Crystal & Symmetry & Functional & Result \\
\hline
chromium jarosite (KCr$_3$(SO$_4$)$_2$(OH)$_6$) & - & r2SCAN+U & C$_V$ at 50 K 44 J/(mol K); C$_V$ at 100 K 135 J/(mol K); C$_V$ at 200 K 281 J/(mol K); C$_V$ at 298 K 377 J/(mol K); C$_V$ at 600 K 515 J/(mol K); C$_V$ at 1000 K 572 J/(mol K) \\
AgPO3 & P21/c & r2SCAN meta-GGA & C$_V$ at 50 K 28.0 J/(mol K); C$_V$ at 100 K 47.0 J/(mol K); C$_V$ at 200 K 70.5 J/(mol K); C$_V$ at 298 K 85.5 J/(mol K); C$_V$ at 600 K 109.0 J/(mol K); C$_V$ at 1000 K 118.0 J/(mol K) \\
YCr(BO3)2 & R-3 & r2SCAN+U & C$_V$ at 50 K 16 J/(mol K); C$_V$ at 100 K 54 J/(mol K); C$_V$ at 200 K 116 J/(mol K); C$_V$ at 298 K 155 J/(mol K); C$_V$ at 600 K 210 J/(mol K); C$_V$ at 1000 K 233 J/(mol K) \\
HgZn$_2$Se$_3$ & Cc & r2SCAN+rVV10 & C$_V$ at 50 K 59.4 J/(mol K); C$_V$ at 100 K 105.6 J/(mol K); C$_V$ at 200 K 135.6 J/(mol K); C$_V$ at 298 K 142.8 J/(mol K); C$_V$ at 600 K 148.2 J/(mol K); C$_V$ at 1000 K 148.8 J/(mol K) \\
Ba$_3$Al$_2$P$_4$ & C2/c & r2SCAN+rVV10 & C$_V$ at 50 K 65.7 J/(mol K); C$_V$ at 100 K 126.9 J/(mol K); C$_V$ at 200 K 185.4 J/(mol K); C$_V$ at 298 K 204.3 J/(mol K); C$_V$ at 600 K 218.7 J/(mol K); C$_V$ at 1000 K 222.3 J/(mol K) \\
ordered InAs$_{0.25}$P$_{0.75}$ & Amm2 & r2SCAN+rVV10 & C$_V$ at 50 K 15.6 J/(mol K); C$_V$ at 100 K 28.4 J/(mol K); C$_V$ at 200 K 41.4 J/(mol K); C$_V$ at 298 K 45.6 J/(mol K); C$_V$ at 600 K 48.8 J/(mol K); C$_V$ at 1000 K 49.4 J/(mol K) \\
K2Cu2ThS4 & C2/m & r2SCAN meta-GGA & C$_V$ at 50 K 75.6 J/(mol K); C$_V$ at 100 K 147.6 J/(mol K); C$_V$ at 200 K 198.0 J/(mol K); C$_V$ at 298 K 211.5 J/(mol K); C$_V$ at 600 K 221.4 J/(mol K); C$_V$ at 1000 K 223.2 J/(mol K) \\
BiSc(BO$_3$)$_2$ & R$\bar{3}$ & r2SCAN meta-GGA & C$_V$ at 50 K 29 J/(mol K); C$_V$ at 100 K 72 J/(mol K); C$_V$ at 200 K 130 J/(mol K); C$_V$ at 298 K 163 J/(mol K); C$_V$ at 600 K 214 J/(mol K); C$_V$ at 1000 K 234 J/(mol K) \\
GaCl2 & Pnna & r2SCAN+rVV10 & C$_V$ at 50 K 1.41 k_B per atom; C$_V$ at 100 K 2.09 k_B per atom; C$_V$ at 200 K 2.63 k_B per atom; C$_V$ at 298 K 2.81 k_B per atom; C$_V$ at 600 K 2.95 k_B per atom; C$_V$ at 1000 K 2.98 k_B per atom \\
ReCoSr$_2$O$_6$ & R$\bar{3}$ & r2SCAN+U & C$_V$ at 50 K 45 J/(mol K); C$_V$ at 100 K 104 J/(mol K); C$_V$ at 200 K 173 J/(mol K); C$_V$ at 298 K 205 J/(mol K); C$_V$ at 600 K 236 J/(mol K); C$_V$ at 1000 K 244 J/(mol K) \\
BaCa2Te3 & P-3m1 & r2SCAN+rVV10 & C$_V$ at 50 K 73.8 J/(mol K); C$_V$ at 100 K 120.0 J/(mol K); C$_V$ at 200 K 141.0 J/(mol K); C$_V$ at 298 K 145.8 J/(mol K); C$_V$ at 600 K 148.8 J/(mol K); C$_V$ at 1000 K 149.4 J/(mol K) \\
WNbCa$_2$N$_5$ & Cmc2$_1$ & r2SCAN meta-GGA & C$_V$ at 50 K 26.1 J/(mol K); C$_V$ at 100 K 71.1 J/(mol K); C$_V$ at 200 K 134.1 J/(mol K); C$_V$ at 298 K 168.3 J/(mol K); C$_V$ at 600 K 206.1 J/(mol K); C$_V$ at 1000 K 216.9 J/(mol K) \\